| crystal | symmetry | functional | remark | result |
|---|---|---|---|---|
| In₂Ga₃BP₆ | Pmm2, no. 25 | DFT-PBEsol | - | conventional cell volume (Z = 1) 241.4 Å³; volume per atom 20.12 Å³ |
| CdSn₃TeSSe₂ | Amm2, no. 38 | DFT-PBEsol | - | conventional cell volume (16 atoms) 422.0 Å³; volume per atom 26.38 Å³ |
| Nb | I4/mmm | MACE-MPA-0 (machine-learned potential) | - | conventional cell volume (2 atoms) 36.75 Å³; volume per atom 18.38 Å³ |
| Sn₂PtS₆ | C2/m, no. 12 | HSE06+D3 | - | conventional cell volume 395.1 Å³; number of formula units Z 2 |
| AlW3 | Immm | PET-OMAD-S (machine-learned potential) | - | conventional cell volume 122.9 Å³; number of atoms in the cell 8; volume per atom 15.36 Å³ |
| Cu₂HgSiSTeSe₂ | Cm, no. 8 | PET-OMat-S (machine-learned potential) | - | conventional cell volume (Z = 2) 376.2 Å³ |
| germanium carbide | P4₂/mnm, no. 136 | PET-OMat-S (machine-learned potential) | - | conventional cell volume (8 atoms) 102.4 Å³; volume per atom 12.80 Å³ |
| Hf₂ZrS₄Se₂ | P3m1, no. 156 | rVV10 | - | conventional cell volume (9 atoms) 214.5 Å³; volume per atom 23.84 Å³ |
| VTi₂C₂N | P-3m1, no. 164 | PET-OMAD-S (machine-learned potential) | - | conventional cell volume (Z = 1) 55.61 Å³; volume per atom 9.269 Å³ |
| TlBaAg₂Te₄ | I4mm, no. 107 | r2SCAN+rVV10 | - | conventional cell volume (Z = 2) 485.9 Å³ |
| Lu₂TiO₅ | Pnma, no. 62 | DFT-r2SCAN | - | conventional cell volume 409.0 Å³; number of atoms in the cell 32 |
| ZrCr₂Mn | F-43m, no. 216 | LAK | - | conventional cell volume 225.0 Å³; number of formula units Z 4; volume per atom 14.06 Å³ |
| CaAg₂Ga₃ | P6/mmm, no. 191 | DFT-r2SCAN | - | conventional cell volume (Z = 1) 114.9 Å³; volume per atom 19.15 Å³ |
| Ba₃CeHf₂O₉ | P-3m1, no. 164 | DFT-r2SCAN | - | conventional cell volume (Z = 1) 232.8 Å³ |
| PdAuCuSn2 | P3m1 | BLYP | - | conventional cell volume (5 atoms) 109.2 Å³ |
| CSe | P2₁3, no. 198 | HSE06+D3 | doubtful: two programs disagree under rev-vdW-DF2 | conventional cell volume 293.3 Å³; number of atoms in the cell 8 |
| AgMgRhH6 | F-43m | MACE-MPA-0 (machine-learned potential) | - | conventional cell volume (36 atoms) 309.7 Å³ |
| β-titanium | - | DFT-PBE | - | conventional cell volume (2 atoms) 34.49 Å³ |
| LiBiTe2 | I41/amd | rev-vdW-DF2 | - | conventional cell volume 476.0 Å³; number of atoms in the cell 16 |
| SrLuFe₂O₅ | P4/mmm, no. 123 | DFT-r2SCAN | - | conventional cell volume 108.2 Å³; number of atoms in the cell 9 |
| rhombohedral nickel(III) fluoride | R-3c, no. 167 | BLYP | - | conventional cell volume (hexagonal axes, Z = 6) 275.4 Å³ |
| AgCd₃ | I4/mmm, no. 139 | DFT-r2SCAN | - | conventional cell volume 158.9 Å³; number of atoms in the cell 8 |
| Ti₃ZnN | Pm-3m, no. 221 | DFT-r2SCAN | - | conventional cell volume 68.20 Å³; number of formula units Z 1 |
| MgRhZn | Pm, no. 6 | PET-MAD-S 1.6 (machine-learned potential) | doubtful | conventional cell volume 88.72 Å³; number of atoms in the cell 6; volume per atom 14.79 Å³ |